Crystal & Symmetry & Theory & Remark & Result \\
\hline
Ti3ReRh2 & P4/mmm, #123 & r2SCAN meta-GGA & - & volume of the unit cell (6 atoms) 88.86 Å³; volume per atom 14.81 Å³ \\
In2AlSb3 & I-4m2 & r2SCAN meta-GGA & - & volume of the unit cell 397.6 Å³; number of atoms in the cell 12 \\
Rb2CoI4 & P21/m, #11 & DFT (PBE) & - & volume of the unit cell 649.7 Å³; number of formula units Z 2 \\
Tm8Co3Pt21 & I4/mmm & r2SCAN meta-GGA & - & volume of the unit cell 2113 Å³; number of formula units Z 4 \\
face-centered tetragonal In & - & MACE-MPA-0 (machine-learned potential) & doubtful & volume of the unit cell (2 atoms) 54.44 Å³; volume per atom 27.22 Å³ \\
BeGe2P2 & P2, #3 & r2SCAN+rVV10 & - & volume of the unit cell (80 atoms) 1470 Å³ \\
S-phase MgCuAl2 & - & DFT (PBE) & - & volume of the unit cell 266.7 Å³; number of atoms in the cell 16; volume per atom 16.67 Å³ \\
MgCd5S4Te2 & Cm, #8 & SevenNet-0 (machine-learned potential) & - & volume of the unit cell (Z = 2) 689.7 Å³; volume per atom 28.74 Å³ \\
Pd3TeS3Se2 & Cm, #8 & HSE06+D3(BJ) & - & volume of the unit cell (Z = 2) 321.3 Å³ \\
Sc3Cu2Zn & P4/mmm, #123 & r2SCAN meta-GGA & - & volume of the unit cell (6 atoms) 104.8 Å³ \\
Mg4STe2Se & Pm, #6 & TM & - & volume of the unit cell 226.6 Å³; number of formula units Z 1 \\
rock-salt MgS & Fm-3m & revPBE+D3 & - & volume of the unit cell (8 atoms) 134.3 Å³ \\